DFT results

Na3SbSeS3 (No. 161) by r²SCAN+rVV10 → volume 24 Å³/atom
ZnIn2Te4 (I-4) by revPBE → volume 37 Å³/atom
Ga2Si2O7 (No. 14) by r2SCAN → volume 11 Å³/atom
In2V2O7 (Fd-3m) by r²SCAN+U → volume 11 Å³/atom
CuAl2-type FeGe2, -2.4% uniaxial strain along [001] by PBEsol → volume 14 Å³/atom
BeSiB2P4 (No. 82) by r2SCAN → volume 14 Å³/atom
zincblende Ge0.5Si0.5 by r²SCAN+rVV10 → volume 21 Å³/atom
MnCo2AgN (No. 123) by r2SCAN → volume 12 Å³/atom